Calculated properties

Bi2Ge3O9 [P63/m], +1% biaxial strain in the (0001) plane by MS-PBEl => computed min. direct gap 3.385 eV
full-Heusler Ni$_2$HfSn by PBEsol+SOC => critical temperature T$_c$ (Coulomb pseudopotential μ* = 0.10) 1.7 K, critical temperature T$_c$ (Coulomb pseudopotential μ* = 0.16) 0.59 K
Y$_2$Ru$_3$Pt [R-3m, no. 166] by r2SCAN meta-GGA => 4d-projected electron count per Y site in the occupied bands 2.0, band center ε_4d − E$_F$ of occupied Y states -2.58 eV, 4d-projected electron count per Ru site in the occupied bands 7.3, band center ε_4d − E$_F$ of occupied Ru states -2.55 eV, 5d-projected electron count per Pt site in the occupied bands 8.9, band center ε_5d − E$_F$ of occupied Pt states -3.92 eV
AgNpO$_2$(SeO$_3$) [P2$_1$/c, no. 14] by r2SCAN meta-GGA => Np-site μ$_{spin}$ magnitude (incl. SOC) 1.52 μ_B
Lu$_2$Ta$_3$ReRu$_8$OsSn$_5$ [P1, no. 1], (322)-oriented surface by r2SCAN meta-GGA => γ$_{surf}$ 2.13 J/m^2
Y$_6$SnP$_2$S$_3$ [C2/m, no. 12] by r2SCAN meta-GGA => volume 23.3 Å³ per atom
Cd$_2$CoNpO$_6$ [P2$_1$/c, no. 14] by r2SCAN+U => E above hull 7 meV/atom, mass density 8.31 g/cm^3, formation energy with SOC -2.091 eV per atom
TiNb2S6 [C2/m] by r2SCAN+rVV10 => ρ × λ (worst axis) 97.1 ×10⁻¹⁶ Ω m²
CoAlSi [Pnma] by r2SCAN meta-GGA => B$_0$ 150 GPa
HfCo [Immm] by r2SCAN meta-GGA => Hf-site μ$_{spin}$ magnitude (incl. SOC) 0.12 μ_B
MgSnS$_2$ [P3m1, no. 156] by BEEF-vdW => B$_0$ 42 GPa
Mg$_5$Ta$_3$N$_8$ [R-3m, no. 166] by r2SCAN meta-GGA => unscreened free-electron (Drude) plasma energy 3.33 eV, smallest eigenvalue of the unscreened plasma frequency tensor 2.70 eV, first (lowest) plasmon energy 1.27 eV, spectral width of the transmission window above the plasmon 0.25 eV, solar absorptivity of the opaque material 69 %, T$_{lum}$ (film thickness 10 nm) 78 %
Fd-3m TiW(100) [bcc (100)] on I4/mmm Ba2SnO4(001) by r2SCAN+rVV10 (remark: this method failed a lab check: work of separation) => ideal work of separation (W$_{sep}$) 1.43 J/m^2
InGa2Se4 [P-42m] by r2SCAN+rVV10 => free-carrier plasma frequency 3.33 eV, Fermi-surface rms average of v$_F$ 5.95 ×10⁵ m/s, ρ$_0$ × λ 26.7 ×10⁻¹⁶ Ω m², ω$_p$,min 3.32 eV, maximum plasma frequency 3.34 eV, ρλ product along the best axis 26.5 ×10⁻¹⁶ Ω m²
P43212 Y2Ge2O7(100) on C2/c Y2SiO5(10-1) by r2SCAN+rVV10 with HSE06 band edges => valence band offset (Y$_2$Ge$_2$O$_7$ relative to Y$_2$SiO$_5$) -0.87 eV, conduction band offset (Y$_2$Ge$_2$O$_7$ relative to Y$_2$SiO$_5$) -1.60 eV
BaIr2In9 [P6/mmm] by PBEsol+SOC => phonon energy at 50% accumulation of the 77 K electrical resistivity 6.9 meV